Computed values

| formula | symmetry | system | theory | remark | result |
|---|---|---|---|---|---|
| tetragonal Mg₂SnGeP₄ | #82 | aluminum-for-tin substitution (Al_Sn) | r2SCAN with HSE06 band edges | further charges may be stable | unpaired electrons (charge 0) 1; unpaired electrons (charge -1) 0.00 |
| tetragonal Mg₂SnSiP₄ | #82 | aluminum-for-magnesium substitution (Al_Mg), Wyckoff position 2a (0, 0, 0) | r2SCAN with HSE06 band edges | further charges may be stable | unpaired electrons (charge +1) 0.00; unpaired electrons (charge 0) 1 |
| K2LiGaF6 | Fm-3m | Ba on K's site | r2SCAN with HSE06 band edges | - | unpaired electrons (charge +1) 0.00; unpaired electrons (charge 0) 1; unpaired electrons (charge -1) 0.00 |
| trigonal CBTS | #152 | vacancy on the barium sublattice (V_Ba) | r2SCAN with HSE06 band edges | further charges may be stable | unpaired electrons (charge -1) 1; unpaired electrons (charge -2) 0.00 |